Formula & Symmetry & Case & Theory & Remark & Result \\
\hline
Cu$_4$TiTe$_4$ & I$\bar{4}$2m & holes & r²SCAN+SOC & The undoped crystal's own electrons and holes change the coefficient by 10 μV/K or more up to 10¹⁹ per cm³ at 900 K, and the second set's often at heavier doping and lower temperature too. Those values hang on the gap, and on giving electrons and holes the same relaxation time. r2SCAN usually makes a gap too narrow. HSE06 gives these bands a gap of 1.47 eV & S (300 K, doping 1e+18 cm⁻³) 602 uV/K; S (300 K, doping 1e+19 cm⁻³) 406 uV/K; S (300 K, doping 1e+20 cm⁻³) 227 uV/K; S (300 K, doping 1e+21 cm⁻³) 101 uV/K \\
BaTeSe & Imm2 & electrons & HSE06+SOC & - & S (300 K, doping 1e+21 cm⁻³) -2 uV/K \\
LiNb$_3$O$_8$ & C2/c & electrons & r²SCAN+SOC & - & S (300 K, doping 1e+18 cm⁻³) -620 uV/K; S (300 K, doping 1e+19 cm⁻³) -422 uV/K; S (300 K, doping 1e+20 cm⁻³) -230 uV/K; S (300 K, doping 1e+21 cm⁻³) -71 uV/K \\
Na$_4$BeAlSi$_4$O$_{12}$Cl & I$\bar{4}$ & holes & r²SCAN+SOC & The holes are so heavy that they may hop rather than move in bands, which the calculation assumes & S (300 K, doping 1e+18 cm⁻³) 783 uV/K; S (300 K, doping 1e+19 cm⁻³) 584 uV/K; S (300 K, doping 1e+20 cm⁻³) 386 uV/K; S (300 K, doping 1e+21 cm⁻³) 185 uV/K \\
C$_{12}$H$_{24}$CaCl$_2$N$_6$O$_7$ & C2 & holes & r²SCAN+SOC & - & S (300 K, doping 1e+18 cm⁻³) 727 uV/K; S (300 K, doping 1e+19 cm⁻³) 528 uV/K; S (300 K, doping 1e+20 cm⁻³) 329 uV/K; S (300 K, doping 1e+21 cm⁻³) 118 uV/K \\
SrGeOSe2 & P212121 & electrons & HSE06+SOC & - & S (300 K, doping 1e+18 cm⁻³) -346 uV/K; S (300 K, doping 1e+19 cm⁻³) -163 uV/K; S (300 K, doping 1e+20 cm⁻³) -48 uV/K \\
Cs2HgF4 & I4/mmm & holes & r²SCAN+SOC & - & S (300 K, doping 1e+18 cm⁻³) 580 uV/K; S (300 K, doping 1e+19 cm⁻³) 383 uV/K; S (300 K, doping 1e+20 cm⁻³) 196 uV/K; S (300 K, doping 1e+21 cm⁻³) 123 uV/K \\
Ba$_2$V$_2$O$_7$ & P$\bar{1}$ & holes & HSE06+SOC & - & S (300 K, doping 1e+18 cm⁻³) 724 uV/K; S (300 K, doping 1e+19 cm⁻³) 526 uV/K; S (300 K, doping 1e+20 cm⁻³) 327 uV/K; S (300 K, doping 1e+21 cm⁻³) 125 uV/K \\